Simulation summary

Task: estimate the r2SCAN with HSE06 band edges result for zirconium substituting for yttrium in K-phase YSiO2N (space group C2/c, monoclinic) (Wyck. 4e, frac. coords [0, 0.01, 0.25]) (remark: By its imaginary polar vibration the perfect crystal would distort at 0 K, and these numbers are for the undistorted form).
Answer: zero-phonon line (ZPL) for hole capture at q = 0 4.73 eV, E_rel (h⁺ capture at q = 0) 1.27 eV, mean phonon energy E_ph for capture of a hole by the 0 charge state 69 meV, classical barrier for nonradiative hole capture in charge state 0 2.35 eV, PL peak position for radiative hole capture by the 0 charge state 3.46 eV and free-to-bound emission linewidth at room temperature (hole capture in charge state 0) 0.75 eV

Task: estimate the r2SCAN+rVV10 result for C2H7N9O3 (space group P-1).
Answer: mean atoms-in-molecules (AIM) basin volume for C 6.4 Å3, mean atoms-in-molecules (AIM) basin volume for H 2.0 Å3, mean atoms-in-molecules (AIM) basin volume for O 15.6 Å3 and mean atoms-in-molecules (AIM) basin volume for N 12.0 Å3

Task: estimate the DFT-PBEsol result for Zn4CdS3Te2 (space group Imm2, orthorhombic).
Answer: atomic volume 24 A^3/atom

Q: What does DFT (r2SCAN) give for GdCoGe (space group Pnma)?
A: The single-crystal elastic constant C44 is 81.6 GPa, the single-crystal elastic constant C55 is 61.6 GPa and the single-crystal elastic constant C66 is 69.1 GPa.

Q: What does r2SCAN+rVV10 give for Np2YTl3Se6 (space group C2/m, monoclinic)?
A: The effective density of states for holes at room temperature is 3.9e+19 cm^-3, the ΔE to next VB (same spin) is 0.00 eV and the energy offset to the valence-band maximum of the other spin channel is 0.68 eV.

Task: estimate the DFT (r2SCAN) result for Au3Ag2Sb (space group Cmmm, orthorhombic).
Answer: product of resistivity and electron mean free path along the least favourable axis 14.9 ×10⁻¹⁶ Ω m²

Task: estimate the r2SCAN+rVV10 result for UTl2RbCl8 (space group P2/m, monoclinic).
Answer: magnetisation μ_0M 0.030 T

Q: What does HSE06, as a correction to r2SCAN+rVV10 give for the (1 1 0) MgCs2GeSe4 surface (space group I-42m, tetragonal)?
A: The surface ionisation potential at the HSE06 level is 3.62 eV and the surface hybrid-functional (HSE06) electron affinity at the most stable facet is 0.62 eV.

Task: estimate the DFT (r2SCAN) result for CuTi6Se2 (space group P-62m, hexagonal).
Answer: absorption cross section per unit volume of a small sphere in water from 400 to 700 nm 14 μm²/μm³ and absorption cross section per unit volume of a small sphere in water from 700 to 1350 nm 4.4 μm²/μm³

Q: What does DFT (r2SCAN) give for Rh3Ti2 (space group I4/mmm, tetragonal)?
A: The N(E_F) is 0.75 per eV per atom.

Task: estimate the DFT (r2SCAN) result for U3AgLi3Se8 (space group R-3m, rhombohedral).
Answer: lithium electric field gradient (V_zz) -0.013 ×10²¹ V/m², EFG asymmetry parameter η at the Li site 0.98, Li NQCC (absolute value) 0.012 MHz, highest Li NQR frequency 0.007 MHz, silver electric field gradient (V_zz) 2.32 ×10²¹ V/m² and EFG asymmetry parameter η at the Ag site 0.00

Q: What does DFT-PBEsol give for BaRuRhP2 (space group I-4m2)?
A: The elastic tensor component C33 is 119.7 GPa, the elastic tensor component C44 is 34.97 GPa, the Poisson's ratio (Hill) is 0.264, the aggregate compressional wave velocity V_P is 5.031 km s⁻¹, the polycrystalline transverse sound velocity is 2.849 km s⁻¹ and the θ_D from elastic constants is 351.6 K.

Task: estimate the DFT-PBEsol result for TiCd2Se2S2 (space group Fmm2, orthorhombic).
Answer: lowest ω_opt(Γ) (< 0 if imaginary) 40.43 cm^-1, mean clamped-ion dielectric constant 7.370 and isotropically averaged refractive index n(λ → ∞) 2.715

Task: estimate the r2SCAN with independent particles and HSE06's gap result for δ-GaSe (space group P63mc).
Answer: polarization anisotropy of the absorption onset 1.39 eV, high-frequency dielectric constant ε_∞ in the independent-particle approximation 7.35, theoretical maximum solar cell efficiency for a film 500 nm thick 17.9 % and absorption coefficient at 589 nm 1.11 per μm
In experiments on GaSe (phase not stated), the electronic permittivity is 7 (single crystal, optical dielectric constant).

Task: estimate the r2SCAN with HSE06 band edges result for O vacancy in Li4TaNb3O12 (space group R3) (site 9b at 0.01 0.38 0.47) (remark: further charges may be stable).
Answer: ε(+2/+1) − E_v 4.08 eV and ε(+1/0) − E_v 4.32 eV

Task: estimate the DFT (r2SCAN) result for CuTaSi (space group Pnma, orthorhombic).
Answer: ε_2 at 0.5 eV excluding the intraband (Drude) term 71, ε_2 at 0.75 eV excluding the intraband (Drude) term 51, ε_2 at 1 eV excluding the intraband (Drude) term 34, ε_2 at 1.25 eV excluding the intraband (Drude) term 28, ε_2 at 1.5 eV excluding the intraband (Drude) term 23 and ε_2 at 2 eV excluding the intraband (Drude) term 16